[GFN1-xTB (tight binding)] Si2GeSn (Pmm2), (001)-plane biaxial strain: +1.5%: lowest zone-center optical phonon frequency (negative if imaginary) = 60.72 cm-1
[r2SCAN+rVV10] CsRbFe2Te4 (Cm): crystallographic density D_x = 4.93 g/cm³, energy relative to competing phases = 3 meV per atom, atomisation energy per atom = 3.33 eV/atom